Computed values

titanium tantalum nitride (Ti7TaN8) (Fm-3m) by r²SCAN => mean linear thermal expansion at 300 K 7.4 ppm/K, mean linear thermal expansion from 300 to 1000 K 9.0 ppm/K, fully quasi harmonic thermal expansion at 300 K 7.7 ppm/K, electrons part of thermal expansion 0.1 ppm/K, mean Gruneisen parameter at 300 K 1.99, thermal pressure at 300 K 6.5 MPa/K
1T-palladium ditelluride by r2SCAN+rVV10 => mean linear thermal expansion at 300 K 12.8 ppm/K, fully quasi harmonic thermal expansion at 300 K 14.5 ppm/K, electrons part of thermal expansion 0.1 ppm/K, mean Gruneisen parameter at 300 K 1.38, thermal pressure at 300 K 2.3 MPa/K, zero point swelling 0.28 % of volume [measured: linear thermal expansion coefficient = 30 10⁻⁶/K (Cd(OH)2 (C6) type, along c, 293 to 557 K, high-temperature X-ray diffraction)]